DFT results

According to r2SCAN+rVV10, BaY2Te4 [Pnma] has a band gap pressure coefficient of -70.7 meV/GPa, a calculated change in band gap per unit volumetric strain of 3.11 eV, a calculated direct-gap volume deformation potential aV of 3.11 eV and a bulk modulus (K) of 44.0 GPa.
According to r²SCAN, Mn4GeSe8 [F-43m] has a volume dependence of the magnetic moment, ∂ln m/∂ln V of 0.44 and a bulk modulus (K) of 46.3 GPa.
At the HSE06 level, BaLaCuSe3 [Cmcm] shows a calculated band gap of 2.0 eV.
According to r2SCAN+rVV10, the rhombohedral AlF3(01-12)/α-W(100) interface (remark: this method missed its lab check) has a film-normal component of the film material's bulk static dielectric tensor of 4.84 and a bulk high-frequency dielectric constant of the film material along the film normal of 1.98.
At the r2SCAN+SOC level, Ag2Sn3Se4 [C2/m] shows a spin splitting of the valence band of 0.00 meV, a spin-splitting parameter α of the valence band of 0.00 eV Å, a conduction-band spin splitting of 0.00 meV and a conduction-band spin-splitting coefficient α of 0.00 eV Å.
According to r²SCAN, LaNiIn3 [Pnma] has a Vzz at the La nucleus of -7.10 ×10²¹ V/m², an EFG asymmetry parameter η at the La site of 0.88, an unsigned quadrupole coupling constant (QCC) of La of 35.3 MHz, a maximum lanthanum nuclear quadrupole resonance (NQR) frequency of 6.95 MHz, a Vzz at the Ni nucleus of -1.37 ×10²¹ V/m² and an EFG asymmetry parameter η at the Ni site of 0.51.
At the r²SCAN level, Ta4MnRu3 [Pmmm] shows a calculated density of 14.6 g/cm3.
According to r2SCAN with HSE06 band edges, O vacancy in YScO3 [Ibca] (site 16f at 0.12 0.11 0.16) (remark: further charges may be stable) has an unpaired-spin count for q = +2 of 0.00, an unpaired-spin count for q = +1 of 1, an unpaired-spin count for q = 0 of 0.00, an unpaired-spin count for q = -1 of 1 and an unpaired-spin count for q = -2 of 2.
At the r²SCAN level, Gd2ReO5 [P4/n] shows an elastic modulus c16 of 6.8 GPa.
At the r²SCAN level, ordered ScZr1.5Ti1.5P2 [Pmn2_1] (superlattice with a 2 + 2 repeat) shows an atomic volume of 17 A^3/atom.
At the r²SCAN level, NbPd14Ag [P4/mmm] shows a Vzz at the Nb nucleus of -2.46 ×10²¹ V/m², an EFG asymmetry parameter η at the Nb site of 0.00, an unsigned quadrupole coupling constant (QCC) of Nb of 19.1 MHz, a maximum niobium nuclear quadrupole resonance (NQR) frequency of 3.18 MHz, a Vzz at the Ag nucleus of 1.54 ×10²¹ V/m² and an EFG asymmetry parameter η at the Ag site of 0.00.
At the r²SCAN level, Pd2AuIn [Pmma] shows a density of states at the Fermi level with spin-orbit coupling of 0.25 per eV per atom.
At the HSE06 level, a neutral vacancy on the O sublattice (VO) (next to 3 Mg and 1 Sn) in ordered Mg1.5Zn0.5SnO4 [Imm2] (28-site supercell) shows a calculated largest gap near EF of 2.466 eV and a calculated energy of the lowest unoccupied state relative to the highest occupied state of 2.466 eV.
According to r²SCAN, Ti4Rh5Cu [P4/mmm] has a formation energy of -0.7 eV per atom.
At the r2SCAN with HSE06 band edges level, HfGe on Ge(001) shows a ΦBn of 0.32 eV and a ΦBp of 0.33 eV.
At the GFN1-xTB (tight binding) level, SnSi4Ge2C [Cm] (-4.5% biaxial strain in the (001) plane) shows a minimum optical phonon frequency ω_min at the Γ point (imaginary modes negative) of 40.60 cm^-1.